Al2GaBAs4 in Pmm2 was studied in PET-OMAD-S (machine-learned potential), where its cell volume equals 162.4 Å³ and its number of atoms in the cell equals 8.
tetragonal chromium silver telluride (CrAg3Te4) in P-42m was studied in DFT (PBEsol), where its unit-cell volume equals 209.5 Å³ and its number of formula units Z equals 1.
Within DFT (r2SCAN), Fe2Co2B in Pmmn is found to have a cell volume of 401.2 Å³ and a number of formula units Z of 8.
Within DFT (PBEsol), hexagonal magnesium indium phosphide (MgIn2P2) in P6_3/mmc is found to have a unit cell volume (Z = 2) of 224.3 Å³.
Within r2SCAN+D3(BJ)-ATM, BaInO6I in P312 is found to have a cell volume V of 144.4 Å³ and a number of formula units Z of 1.
Within r2SCAN+rVV10, orthorhombic scandium zirconium zinc antimonide (ScZr5ZnSb) in Immm is found to have a unit cell volume (Z = 2) of 336.3 Å³.
Within DFT (PBEsol), monoclinic intermetallic FePt3Ni3 in Cm is found to have a conventional cell volume (14 atoms) of 180.1 Å³.
Within EAM (force field), β-Ta in P4_2/mnm is found to have a unit cell volume of 547.5 Å³, a number of atoms in the cell of 30 and a volume per atom of 18.25 Å³.
monoclinic SnGeSeTe in P2_1/m was studied in r2SCAN+rVV10, where its unit cell volume equals 225.3 Å³ and its number of formula units Z equals 2.
Within optB86b-vdW, Y6AlGaN2 in Fm-3m is found to have a unit cell volume of 846.7 Å³ and a number of formula units Z of 4.
orthorhombic barium iron oxide (Ba2Fe13O22) in Cmce was studied in DFT (PBEsol) (remark: doubtful), where its volume of the conventional unit cell equals 1436 Å³ and its number of formula units Z equals 4.
ScNbAl4 in F-43m was studied in r2SCAN-L, where its cell volume V (24 atoms) equals 396.3 Å³ and its volume per atom equals 16.51 Å³.
Within r2SCANh, orthorhombic cobalt boride (CoB) in Pnma is found to have a unit cell volume (Z = 4) of 59.52 Å³ and a volume per atom of 7.440 Å³.
Within DFT (PBEsol), antifluorite K2S is found to have a cell volume of 390.6 Å³ and a number of formula units Z of 4.
zinc-blende MgTe was studied in DFT (PBEsol), where its unit cell volume equals 266.8 Å³ and its number of formula units Z equals 4.
Within DFT (PBEsol), MnP-type MoAs in Pnma is found to have a volume of the unit cell (8 atoms) of 127.0 Å³ and a volume per atom of 15.88 Å³.